We ran DFT (r2SCAN) on W2CoGe (space group P4/nmm) and found that its magnetic moment is 0.0 μB per atom. We ran DFT (r2SCAN) on η-carbide-type Ti<sub>4</sub>Cu<sub>2</sub>O (remark: the magnetic order is undecided) and found that its magnetic moment is 0.3 μB per atom. When Ba<sub>2</sub>SrH<sub>6</sub> (space group P-62m) is calculated with DFT (r2SCAN), the magnetic moment is 0.0 μB per atom. When ZnCoPdO<sub>4</sub> (space group Imma) is calculated with DFT (r2SCAN), the magnetic moment is 0.0 μB per atom. When La<sub>2</sub>CoGe (space group P2<sub>1</sub>/m) is calculated with DFT (r2SCAN), the magnetic moment is 0.0 μB per atom. We ran optPBE-vdW on ScMnGe (space group P4/nmm) and found that its magnetic moment is 0.7 μB per atom. When La<sub>13</sub>Gd<sub>3</sub>O<sub>24</sub> (space group C2) is calculated with DFT (r2SCAN), the magnetic moment is 0.2 μB per atom. We ran DFT (r2SCAN) on Ti<sub>2</sub>Nb<sub>4</sub>O (space group C2/m) and found that its magnetic moment is 0.0 μB per atom.